DFT results

[DD-r²SCANH with spin-orbit coupling] Nb2MoO8 [P21/c]: theoretical energy gap = 1.58 eV
[r²SCAN] Sc2Pt2Sn [C2/c, monoclinic]: zz component of the Sc electric-field-gradient tensor in its principal axis system = -1.47 ×10²¹ V/m², η of the EFG at Sc = 0.78, size of the Sc NMR quadrupolar coupling CQ = 7.83 MHz, highest NQR transition frequency for Sc = 1.57 MHz, zz component of the Sn electric-field-gradient tensor in its principal axis system = -3.03 ×10²¹ V/m², η of the EFG at Sn = 0.01
[HSE06] Bi6TeO12 [R-3, rhombohedral], C_O, site 18f at 0.04 0.17 0.88 (remark: further charges may be stable): (2+/2−) CTL above the VBM = 2.07 eV, (2+/2−) CTL below the CBM = 1.46 eV
[r²SCAN] Mo in Al at 800 K: solute-induced volume change ΔV per solute atom = -2.62 Å^3
[rev-vdW-DF2] HgF [F-43m]: E_f = -0.87 eV atom⁻¹; vs measured: Hg2F2 (tetragonal, I4/mmm): formation enthalpy = -492 kJ/mol (298 K)
[r²SCAN+U] CaTi2O4 [Pmmn, orthorhombic]: average partial charge on calcium by Bader partitioning = 1.59 e, average partial charge on titanium by Bader partitioning = 2.00 e, average partial charge on oxygen by Bader partitioning = -1.40 e
[PBEsol+DMFT] CuBC4N4 [P-43m, cubic]: largest persistent d-electron local moment in the paramagnet = 0.001 Bohr magnetons, max. d-shell μ_inst = 0.322 Bohr magnetons
[r²SCAN] Cu6TaVS8 [P-4m2, tetragonal] (remark: signs depend on the cell's orientation): piezoelectric stress coefficient e15 = -0.10 C/m2, piezoelectric stress coefficient e31 = -0.10 C/m2